Simulation summary

1. GeBrF3 in Cmc21: the Bethe-Salpeter equation (on r2SCAN's bands) E_b^BSE (lowest singlet exciton) 2.833 eV, energy of the lowest singlet exciton relative to the lowest triplet 601.7 meV, total oscillator strength of the first bright excitonic transition 0.12 per nm³, E(first non-dark singlet) − E(S_1) 0.000 meV, splitting between the lowest singlet and the lowest bright exciton 9 meV
2. NH4Na2Tl3Be2InAlF14 in #1, gap: G0W0: the Bethe-Salpeter equation (on r2SCAN's bands) E_b^BSE (lowest singlet exciton) 1.229 eV, splitting between the lowest singlet and the lowest bright exciton 0.000 meV, E(first non-dark singlet) − E(S_1) 0.000 meV, total oscillator strength of the first bright excitonic transition 1.65 per nm³, first bright exciton's oscillator strength in its most strongly absorbed polarisation 4.9 per nm³, energy of the lowest singlet exciton relative to the lowest triplet 1620.7 meV
3. CsLaTe2 in #166, gap: HSE06: the Bethe-Salpeter equation (on r2SCAN's bands) E_b^BSE (lowest singlet exciton) 0.306 eV, energy of the lowest singlet exciton relative to the lowest triplet 84.4 meV
4. Na6O(PO4)Cl in F-43m: the Bethe-Salpeter equation (on r2SCAN's bands) E_b^BSE (lowest singlet exciton) 1.047 eV, energy of the lowest singlet exciton relative to the lowest triplet 154.0 meV, first bright exciton's oscillator strength in its most strongly absorbed polarisation 1.1 per nm³, total oscillator strength of the first bright excitonic transition 1.09 per nm³, E(first non-dark singlet) − E(S_1) 0.000 meV, splitting between the lowest singlet and the lowest bright exciton 0.000 meV
5. Mg3Zn12SnS16 in #217: the Bethe-Salpeter equation (on r2SCAN's bands) E_b^BSE (lowest singlet exciton) 0.229 eV